Calculated properties

Task: estimate the r²SCAN+rVV10 result for LiInSb2 (space group Pca21).
Answer: volume of the conventional unit cell (16 atoms) 453.4 Å³